Computed values

Ti3AlC2 (P63/mmc) by DFT-PBE -> unit cell volume (Z = 2) 153.5 Å³
hexagonal CuPtLa₂Ge₂ (P6̄m2) by SOGGA -> unit cell volume 129.9 Å³, number of atoms in the cell 6
Pd3Se4 (C2/m) by DFT-PBEsol -> unit cell volume 264.8 Å³, number of formula units Z 2
NbMo2S3Te2Se (Cm) by rVV10 -> unit cell volume (18 atoms) 400.6 Å³
monoclinic Pt₂CoSi₃ (P2₁/m) by DFT-r2SCAN -> unit cell volume 160.4 Å³, number of formula units Z 2, volume per atom 13.36 Å³
Mg2Hg5Te7 (R3m) by PET-OMat-S (machine-learned potential) -> unit cell volume (hexagonal axes, Z = 3) 1524 Å³
Li2Ga2Se3Te (C2) by DFT-r2SCAN -> unit cell volume 398.3 Å³, number of formula units Z 2, volume per atom 24.90 Å³
CsCN (R3m) by DFT-r2SCAN -> unit cell volume (hexagonal axes) 228.4 Å³, number of atoms in the cell 9
cubic potassium hexafluorosilicate by DFT-r2SCAN -> unit cell volume (36 atoms) 519.8 Å³
trigonal Al₃GaN₃As (P3m1) by HSE12s -> unit cell volume (8 atoms) 103.8 Å³, volume per atom 12.98 Å³
trigonal Al₃Ga₃As₃Sb₂P (P31m) by MACE-MPA-0+D3(BJ) (machine-learned potential) -> unit cell volume (12 atoms) 288.8 Å³
t-platinum dibismuthide by PET-MAD-S 1.6 (machine-learned potential) -> unit cell volume (9 atoms) 239.1 Å³
CaMgGe (F-43m) by DFT-r2SCAN -> unit cell volume (Z = 4) 308.9 Å³
hexagonal scandium nitride (ScN) (P6₃/mmc) by rev-vdW-DF2 -> unit cell volume 46.91 Å³, number of formula units Z 2
FeAlSi (Fdd2) by DFT-r2SCAN -> unit cell volume (Z = 8) 289.2 Å³
orthorhombic Cd₂Eu (Imma) by MACE-MPA-0 (machine-learned potential) -> unit cell volume 340.4 Å³, number of atoms in the cell 12